Calculated properties

formula; symmetry; theory; result
tetragonal CaYSi4; I-4m2; r²SCAN; "mean atoms-in-molecules (AIM) basin volume for Ca 13.6 Å3; mean atoms-in-molecules (AIM) basin volume for Y 16.4 Å3; mean atoms-in-molecules (AIM) basin volume for Si 22.5 Å3"
orthorhombic yttrium oxyfluoride; Pbca; r²SCAN; "mean atoms-in-molecules (AIM) basin volume for Y 12.1 Å3; mean atoms-in-molecules (AIM) basin volume for O 14.6 Å3; mean atoms-in-molecules (AIM) basin volume for F 12.6 Å3"
monoclinic LiCrW2O8; C2/c; r2SCAN+U; "mean atoms-in-molecules (AIM) basin volume for Li 3.2 Å3; mean atoms-in-molecules (AIM) basin volume for Cr 7.6 Å3; mean atoms-in-molecules (AIM) basin volume for W 8.8 Å3; mean atoms-in-molecules (AIM) basin volume for O 12.5 Å3"
orthorhombic PdPt2AuO6; Cmmm; r²SCAN; "mean atoms-in-molecules (AIM) basin volume for Pd 15.7 Å3; mean atoms-in-molecules (AIM) basin volume for Pt 12.9 Å3; mean atoms-in-molecules (AIM) basin volume for Au 16.5 Å3; mean atoms-in-molecules (AIM) basin volume for O 9.9 Å3"
Ag9Si2O8(NO3); P1; r²SCAN; "mean atoms-in-molecules (AIM) basin volume for Ag 18.4 Å3; mean atoms-in-molecules (AIM) basin volume for Si 2.8 Å3; mean atoms-in-molecules (AIM) basin volume for N 5.6 Å3; mean atoms-in-molecules (AIM) basin volume for O 12.9 Å3"
orthorhombic Ir2InB; Imm2; r²SCAN; "mean atoms-in-molecules (AIM) basin volume for Ir 17.4 Å3; mean atoms-in-molecules (AIM) basin volume for In 15.5 Å3; mean atoms-in-molecules (AIM) basin volume for B 6.4 Å3"
orthorhombic AgBi2SnSe5; Cmc2_1; r2SCAN+rVV10; "mean atoms-in-molecules (AIM) basin volume for Ag 21.8 Å3; mean atoms-in-molecules (AIM) basin volume for Bi 25.6 Å3; mean atoms-in-molecules (AIM) basin volume for Sn 20.4 Å3; mean atoms-in-molecules (AIM) basin volume for Se 30.0 Å3"
monoclinic lanthanum metaphosphate; Cc; r²SCAN; "mean atoms-in-molecules (AIM) basin volume for La 19.9 Å3; mean atoms-in-molecules (AIM) basin volume for P 2.9 Å3; mean atoms-in-molecules (AIM) basin volume for O 18.2 Å3"
K2WO2(P2O7); C2/c; r²SCAN; "mean atoms-in-molecules (AIM) basin volume for K 20.5 Å3; mean atoms-in-molecules (AIM) basin volume for W 9.2 Å3; mean atoms-in-molecules (AIM) basin volume for P 2.8 Å3; mean atoms-in-molecules (AIM) basin volume for O 17.1 Å3"
tetragonal PdAu3; I4/mmm; r²SCAN; "mean atoms-in-molecules (AIM) basin volume for Pd 15.3 Å3; mean atoms-in-molecules (AIM) basin volume for Au 17.3 Å3"
orthorhombic LaGaAl2; Cmcm; r²SCAN; "mean atoms-in-molecules (AIM) basin volume for La 23.9 Å3; mean atoms-in-molecules (AIM) basin volume for Ga 24.5 Å3; mean atoms-in-molecules (AIM) basin volume for Al 20.0 Å3"
orthorhombic Mo2Ni3Si; Amm2; r²SCAN; "mean atoms-in-molecules (AIM) basin volume for Mo 14.0 Å3; mean atoms-in-molecules (AIM) basin volume for Ni 11.1 Å3; mean atoms-in-molecules (AIM) basin volume for Si 10.9 Å3"
orthorhombic K2TiTeS2; Cmcm; r2SCAN+rVV10; "mean atoms-in-molecules (AIM) basin volume for K 21.9 Å3; mean atoms-in-molecules (AIM) basin volume for Ti 10.1 Å3; mean atoms-in-molecules (AIM) basin volume for Te 53.3 Å3; mean atoms-in-molecules (AIM) basin volume for S 31.1 Å3"
monoclinic La2Ir2Zn3; C2/m; r²SCAN; "mean atoms-in-molecules (AIM) basin volume for La 22.0 Å3; mean atoms-in-molecules (AIM) basin volume for Ir 24.4 Å3; mean atoms-in-molecules (AIM) basin volume for Zn 16.4 Å3"
tetragonal Pt15CuZn4; P4/mmm; r²SCAN; "mean atoms-in-molecules (AIM) basin volume for Pt 16.4 Å3; mean atoms-in-molecules (AIM) basin volume for Cu 9.9 Å3; mean atoms-in-molecules (AIM) basin volume for Zn 9.7 Å3"
Li5Cu(PO4)2; Pm; r²SCAN; "mean atoms-in-molecules (AIM) basin volume for Li 3.0 Å3; mean atoms-in-molecules (AIM) basin volume for Cu 13.3 Å3; mean atoms-in-molecules (AIM) basin volume for P 2.8 Å3; mean atoms-in-molecules (AIM) basin volume for O 15.4 Å3"
Y2Co3Al14; P63/mmc; r²SCAN; "mean atoms-in-molecules (AIM) basin volume for Y 15.9 Å3; mean atoms-in-molecules (AIM) basin volume for Co 28.1 Å3; mean atoms-in-molecules (AIM) basin volume for Al 12.8 Å3"
monoclinic La4RuCu; C2/c; r²SCAN; "mean atoms-in-molecules (AIM) basin volume for La 28.9 Å3; mean atoms-in-molecules (AIM) basin volume for Ru 25.5 Å3; mean atoms-in-molecules (AIM) basin volume for Cu 28.9 Å3"
rhombohedral Rb4CePu3S8; R-3m; r2SCAN+rVV10; "mean atoms-in-molecules (AIM) basin volume for Rb 27.9 Å3; mean atoms-in-molecules (AIM) basin volume for Ce 20.5 Å3; mean atoms-in-molecules (AIM) basin volume for Pu 21.0 Å3; mean atoms-in-molecules (AIM) basin volume for S 32.9 Å3"
monoclinic Sr3Pd3Si; C2/m; r²SCAN; "mean atoms-in-molecules (AIM) basin volume for Sr 21.3 Å3; mean atoms-in-molecules (AIM) basin volume for Pd 32.2 Å3; mean atoms-in-molecules (AIM) basin volume for Si 20.0 Å3"
Y3GaTe6; Cmc21; r2SCAN+rVV10; "mean atoms-in-molecules (AIM) basin volume for Y 16.9 Å3; mean atoms-in-molecules (AIM) basin volume for Ga 18.2 Å3; mean atoms-in-molecules (AIM) basin volume for Te 42.1 Å3"
Sr4Pt; Cmce; r2SCAN+rVV10; "mean atoms-in-molecules (AIM) basin volume for Sr 41.2 Å3; mean atoms-in-molecules (AIM) basin volume for Pt 60.7 Å3"
MnAu6In; C2/m; r²SCAN; "mean atoms-in-molecules (AIM) basin volume for Mn 11.2 Å3; mean atoms-in-molecules (AIM) basin volume for Au 19.2 Å3; mean atoms-in-molecules (AIM) basin volume for In 15.3 Å3"
orthorhombic AgScSnSe3; Cmcm; r²SCAN; "mean atoms-in-molecules (AIM) basin volume for Ag 22.9 Å3; mean atoms-in-molecules (AIM) basin volume for Sc 10.9 Å3; mean atoms-in-molecules (AIM) basin volume for Sn 23.3 Å3; mean atoms-in-molecules (AIM) basin volume for Se 31.2 Å3"